Computed values

LiMn3P2 (P-4m2, tetragonal) was studied in DFT-r2SCAN (remark: the magnetic order is undecided), where its net magnetic moment equals 0.00 μB/formula unit. Within DFT-r2SCAN, Cd3Si8C8 (P3m1, trigonal) is found to have a net magnetic moment of 0.00 μB/formula unit. Within DFT-r2SCAN, Ba2As (P-3m1) is found to have a net magnetic moment of 0.00 μB/formula unit. Within DFT-r2SCAN, Ni2InGa (P63/mmc) is found to have a net magnetic moment of 0.00 μB/formula unit. Within DFT-r2SCAN, Li24Nb7MoO32 (Cm, monoclinic) (remark: the magnetic order is undecided) is found to have a net magnetic moment of 1.00 μB/formula unit. NaLa2Lu3 (P-3m1, trigonal) was studied in DFT-r2SCAN, where its net magnetic moment equals 0.00 μB/formula unit. Within r2SCAN+rVV10, Ag2TeS (Cmc2_1, orthorhombic) is found to have a net magnetic moment of 0.00 μB/formula unit. Within HSE06+D3, AsP3S6 (P-1, triclinic) is found to have a net magnetic moment of 0.00 μB/formula unit. Within DFT-r2SCAN, Ho2Rh3Sn5 (Cmc2_1, orthorhombic) (remark: 4f moments left out) is found to have a net magnetic moment of 0.00 μB/formula unit. Within r2SCAN+rVV10, GeSeS3 (Pbcm, orthorhombic) is found to have a net magnetic moment of 0.00 μB/formula unit. Within DFT-r2SCAN, Q-phase NaNbO3 is found to have a net magnetic moment of 0.00 μB/formula unit. Na2LiHg (F-43m, cubic) was studied in DFT-r2SCAN, where its net magnetic moment equals 0.00 μB/formula unit. Ni6CoCu2In6 (R-3) was studied in DFT-PBEsol (remark: another spin order may be lower), where its net magnetic moment equals 2.52 μB/formula unit. KSbO3-type Bi3Ir3O11 was studied in DFT-r2SCAN, where its net magnetic moment equals 0.00 μB/formula unit. MnFe2Co (F-43m) was studied in DFT-r2SCAN, where its net magnetic moment equals 10.51 μB/formula unit. Ba2Hg3Tl3 (P-6m2, hexagonal) was studied in DFT-r2SCAN, where its net magnetic moment equals 0.00 μB/formula unit. CsCl-type CuZr was studied in revPBE, where its net magnetic moment equals 0.00 μB/formula unit. Lu4Sn3O12 (P-1, triclinic) was studied in DFT-HSE06, where its net magnetic moment equals 0.00 μB/formula unit. Fe13Ge3 (Pm-3m) was studied in TPSS, where its net magnetic moment equals 25.70 μB/formula unit. Within r2SCANh, TiPoO4 (Pnc2, orthorhombic) is found to have a net magnetic moment of 0.00 μB/formula unit. Fe4Co3 (I4/mmm, tetragonal) was studied in GAM, where its net magnetic moment equals 16.83 μB/formula unit. Mo3Te5 (P-1, triclinic) was studied in r2SCAN+rVV10 (remark: the magnetic order is undecided), where its net magnetic moment equals 0.04 μB/formula unit. NaBeP (P6_3/mmc, hexagonal) was studied in DFT-r2SCAN, where its net magnetic moment equals 0.00 μB/formula unit. Within DFT-r2SCAN, Sc2SeS2 (Fddd, orthorhombic) is found to have a net magnetic moment of 0.00 μB/formula unit.